Dion–Jacobson layered perovskite Nb2LaCsO7 by HSE06 -> calculated minimum direct band gap 3.38 eV, D_calc 5.48 g/cm^3, energy above the convex hull of competing phases 13 meV per atom
monoclinic AlMgLiSe3 in Cm by HSE06 -> calculated minimum direct band gap 3.18 eV, D_calc 3.37 g/cm^3, energy above the convex hull of competing phases 25 meV per atom
rhombohedral Ti2MnMgO6 in R3 by r2SCAN+U -> calculated minimum direct band gap 2.58 eV
triclinic C3N2S6 in P1 by HSE06 -> calculated minimum direct band gap 1.68 eV
hexagonal RbXeF3 in P6_3/mmc by HSE06 -> calculated minimum direct band gap 3.27 eV
triclinic iodine trichloride in P-1 by rev-vdW-DF2 -> calculated minimum direct band gap 1.52 eV
Cr2SiO4 in Fddd by r2SCAN+rVV10 -> calculated minimum direct band gap 2.38 eV
Rb3Ca2F7 in I4/mmm by HSE06 -> calculated minimum direct band gap 8.29 eV